First-principles data

Calculations on MoCo4Rh2Ga (space group P4/mmm) with DFT (PBEsol) yield a unit cell volume of 95.44 Å³ and a number of formula units Z of 1.
Calculations on GeSiO4 (space group P21, No. 4) with MACE-MPA-0 (machine-learned potential) yield a unit cell volume of 190.4 Å³, a number of formula units Z of 2 and a volume per atom of 15.87 Å³.
With r²SCAN+rVV10, we obtain for CsCuZrSe3 (space group Cmcm) a unit cell volume (Z = 4) of 633.8 Å³.
Calculations on Au3AgTa6 (space group Amm2, No. 38) with DFT (PBEsol) yield a conventional cell volume of 344.0 Å³, a number of formula units Z of 2 and a volume per atom of 17.20 Å³.